KRuF₆ in P312 | SCAN (remark: another spin order may be lower) | total magnetic moment: 3.00 μB/formula unit
Li₂RuBr₆ in R3̄ | rVV10 (remark: another spin order may be lower) | net moment per formula unit: 2.00 μB
V₃CrCoB₄ in Cm | r2SCAN | total magnetic moment: 0.00 μB/formula unit
EuZnSbF in P4/nmm | PBEsol+SOC (remark: other calculations of this phase find no net moment) | total spin moment per formula unit: 6.90 μB
PbV₂O₄ in Cmmm | PBE+U (remark: another spin order may be lower) | net magnetisation per formula unit: 4.00 μB
Ni₈PdAu₃ in P6̄m2 | PBEsol (remark: doubtful: two programs disagree under PBEsol; another spin order may be lower) | magnetic moment per formula unit: 4.01 μB
K₅Cu₃Br₉ in I4mm | r2SCAN+rVV10 | magnetic moment: 0.00 μB/formula unit
Ca₄IrO₆ in R3̄c | HSE06 | magnetic moment: 1.00 μB/formula unit
LaYCu₄O₈ in I4̄ | optPBE-vdW (remark: another spin order may be lower) | total spin moment: 1.73 μB per formula unit
MgSnP₂ in Pna2₁ | r2SCAN | net moment: 0.00 μB/formula unit
Y2Cu5Be2Al3 in C2/m | r2SCAN | magnetic moment: 0.00 μB per formula unit
LiNbO₃ in Cm | r2SCAN | magnetic moment per formula unit: 0.00 μB